First-principles data

TiNbMn2 in P4/mmm, tetragonal; r2SCAN+SOC; net moment per formula unit: 0.60 μB
NaLaTc2O6 in Pmn2_1, orthorhombic; r2SCAN+rVV10; net magnetic moment: 0.00 μB per formula unit
Sc2Mn2N3Cl3 in P-6m2, hexagonal; HSE06 (remark: another spin order may be lower); net magnetic moment: 7.22 μB per formula unit
CaFeO2 in I41/amd; r2SCAN+U (remark: the magnetic order is undecided); total magnetic moment per formula unit: 4.0 μB
Pt2SeS in P-4m2, tetragonal; r2SCAN; total magnetic moment: 0.00 μB/formula unit
FeRu4CoAl6 in Amm2; r2SCAN+rVV10 (remark: not the ground state); total magnetic moment: 2.62 μB per formula unit
AcIr2Al3 in P6/mmm; PBE; net moment: 0.00 μB per formula unit
MnFeCl4 in C2/m; LDA; total magnetic moment: 8.99 μB per formula unit